First-principles data

β-zirconium nitride bromide, vacant N site (Va_N), in the growth environment that most promotes this defect / r²SCAN+rVV10 with HSE06 band edges (remark: further charges may be stable) / formation energy (E_F = E_g/2): -0.41 eV
Cu6 Nb1 Te8 V1 (P4̄2m, tetragonal), Ti at the Nb position (Ti_Nb), in the growth environment that most promotes this defect / r²SCAN+rVV10 with HSE06 band edges / formation energy (E_F = E_g/2): -0.27 eV
Ag2 Ga1 In1 S4 (I4̄, tetragonal), Ga antisite on the In site (Ga_In), in the growth environment that most promotes this defect / r²SCAN with HSE06 band edges / formation energy (E_F = E_g/2): 0.08 eV
Ag2 Ge1 S3 (Cmc2₁, orthorhombic), vacant S site (Va_S), 8b lattice site, (x, y, z) = (0.16, 0.2, 0.39), growth limit where this defect forms most easily / r²SCAN with HSE06 band edges (remark: further charges may be stable) / formation energy (E_F = E_g/2): 0.84 eV